NpCaLi2Se4 [#10] by DFT-r2SCAN → magnetic moment 0.00 Bohr magnetons per atom
Ti8C3N4 [#12], neutral N monovacancy (site 2 of 3), supercell size: 30 atoms by optB88-vdW → density of states N(E) averaged over approximately EF ± 0.4 eV 0.506 states/eV per atom